DFT results

## BN (Fmm2), +1.5% biaxial strain in the (010) plane
rev-vdW-DF2 results
longest distance from B to its first shell of neighbours: 1.472 Å
strain normal to the (010) plane: 0.108 %